compound  symmetry  system  method  result
Pn-3m SiC2N4(100) on Pnma Ca2Ge(100)  -  -  r²SCAN+rVV10  minimum interfacial distance 2.34 Å
BeAg2GeSe4  I-4  conduction electrons  HSE06 + SOC  S (300 K, doping 1e+18 cm⁻³) -260 uV/K; S (300 K, doping 1e+19 cm⁻³) -98 uV/K; S (300 K, doping 1e+20 cm⁻³) -57 uV/K
CeNa3F7  Cm  -  DFT-r2SCAN  energy above the convex hull 25 meV atom⁻¹; cohesive energy (E_coh) 4.67 eV per atom; mass density 3.46 g cm⁻³
Co3Mg13O16  Pm-3m  -  DFT-HSE06  formation enthalpy -2.5 eV per atom
NaPuCl4  P4/mmm  -  DFT-HSE06  calculated band gap E_g 3.1 eV
PrB2C2  P4/mbm  -  DFT-r2SCAN  formation enthalpy -0.5 eV per atom
AgMgZn2Se4  I-42m  -  r²SCAN+rVV10  average vibrational frequency of the silver atoms 88 cm^-1; average vibrational frequency of the magnesium atoms 238 cm^-1; average vibrational frequency of the zinc atoms 142 cm^-1; average vibrational frequency of the selenium atoms 144 cm^-1
Ba3MgRh2O9  P63/mmc  at 300 K  DFT-r2SCAN  third-order anharmonic force in classically sampled thermal configurations as a percent of the harmonic force 16; four-phonon scattering as a percentage of all scattering of heat-carrying phonons 7; tunnelling contribution as a percentage of thermal conductivity 9